1. Co<sub>2</sub>Si<sub>3</sub> in P-4c2: DFT (r2SCAN) Drude plasma energy ħΩ_p 3.50 eV, r.m.s. Fermi speed 3.31 ×10⁵ m/s, ρλ 15.5 ×10⁻¹⁶ Ω m², minimum plasma frequency 2.83 eV, maximum Drude plasma frequency 3.80 eV, product of bulk resistivity and mean free path (ρ<sub>0λ</sub>) along the optimal axis 13.1 ×10⁻¹⁶ Ω m²
2. MgFeGe<sub>2</sub>O<sub>6</sub> in P2<sub>1</sub>/c: r²SCAN+U m<sub>e</sub>* along c 0.36 m₀, effective electron mass along a* 0.40 m₀, electron effective mass along the b axis 0.41 m₀
3. MnOF in Pmmn: hybrid DFT (HSE06) theoretical E<sub>g</sub> (direct) 1.30 eV
4. Ni5Pt in Cm: DFT (r2SCAN) Ni 3d projected DOS at the Fermi level (states/eV per Ni atom) 1.19, Pt 5d projected DOS at the Fermi level (states/eV per Pt atom) 0.58
5. NaSnF<sub>5</sub> in C2/c: DFT (r2SCAN) m<sub>e</sub>* along c 0.65 m₀, electron effective mass along the b axis 0.75 m₀, effective electron mass along a* 0.83 m₀
6. CH<sub>3</sub>CsN<sub>2</sub>O in P2<sub>1</sub>2<sub>1</sub>2<sub>1</sub>: r²SCAN+rVV10 electron DOS effective mass 0.81 m₀, electron effective density of states (Nc) at 300 K 1.8e+19 cm^-3, ΔE to next CB 0.63 eV, m<sub>h</sub>* 7.2 m₀, valence-band density-of-states effective mass 5.7 m₀, effective valence band density of states (300 K) 3.4e+20 cm^-3
7. WMn<sub>2</sub>B<sub>4</sub> in Immm: MS-PBEl total magnetic moment per atom 0.5 μB per atom
8. Mg<sub>2</sub>PdAl<sub>3</sub> in R-3m: DFT (r2SCAN) Pd 4d projected DOS at the Fermi level (states/eV per Pd atom) 0.16, Al 3p projected DOS at the Fermi level (states/eV per Al atom) 0.37
9. Zr<sub>2</sub>Ti<sub>3</sub>WC<sub>6</sub> in P4/mmm: DFT (r2SCAN) crystallographic density D<sub>x</sub> 7.202 g/cm3, mean nearest-neighbor separation 2.187 Å, length of lattice vector a 3.167 Å, c-axis length 13.38 Å, mean W-site bond distance (CN = 6) 2.195 Å
10. YVOSe<sub>2</sub> in C2/m, temp. 300 K: DFT (r2SCAN) single-grain lattice thermal conductivity κ<sub>l</sub> (a axis, 100 nm grain) 2.4 W/m-K, grain-interior phonon thermal conductivity parallel to b at 100 nm grain size 3.4 W/m-K, c-axis lattice thermal conductivity of a single 100 nm grain 1.9 W/m-K
11. In<sub>0.0625</sub>Ga<sub>0.9375</sub>P<sub>0.375</sub>Sb<sub>0.625</sub>–InP heterointerface on InP(001): HSE06+SOC valence-band edge of In<sub>0.0625</sub>Ga<sub>0.9375</sub>P<sub>0.375</sub>Sb<sub>0.625</sub> above that of InP 0.824 eV, theoretical E<sub>g</sub>(In<sub>0.0625</sub>Ga<sub>0.9375</sub>P<sub>0.375</sub>Sb<sub>0.625</sub>) 0.857 eV, theoretical E<sub>g</sub>(InP) 1.384 eV
12. YHfSbO<sub>6</sub> in P-31c: DFT (r2SCAN) (remark: without LO-TO splitting) highest-frequency Γ mode without LO–TO splitting 685 1/cm
13. rutile SnO2 in P42/mnm, Sb on Sn's site next to Zn on Sn's site: hybrid DFT (HSE06) trap level E<sub>t</sub> − E<sub>v</sub> (2+/+) 0.06 eV, trap depth E<sub>c</sub> − E<sub>t</sub> (2+/+) 2.78 eV, trap level E<sub>t</sub> − E<sub>v</sub> (+/0) 0.47 eV, trap depth E<sub>c</sub> − E<sub>t</sub> (+/0) 2.37 eV, trap level E<sub>t</sub> − E<sub>v</sub> (0/-) 0.94 eV, trap depth E<sub>c</sub> − E<sub>t</sub> (0/-) 1.90 eV
14. In<sub>2</sub>AlP<sub>2</sub>As in Cm, P = 2 GPa: SevenNet-0+D3(BJ) (machine-learned potential) volume 24 Å^3/atom
15. Y2Ru2Al in Cmce: DFT (r2SCAN) number of 4d electrons per yttrium atom in filled states 1.9, centroid of the occupied Y 4d PDOS (E<sub>F</sub> = 0) -2.04 eV, number of 4d electrons per ruthenium atom in filled states 7.6, centroid of the occupied Ru 4d PDOS (E<sub>F</sub> = 0) -1.76 eV, number of 3p electrons per aluminum atom in filled states 2.0, centroid of the occupied Al 3p PDOS (E<sub>F</sub> = 0) -2.74 eV
16. Bi<sub>2</sub>In<sub>4</sub>S<sub>9</sub> in P2<sub>1</sub>/m: r²SCAN+rVV10 number of 3p electrons per sulfur atom in filled states 4.6, band center ε_3p − E<sub>VBM</sub> of occupied S states -2.05 eV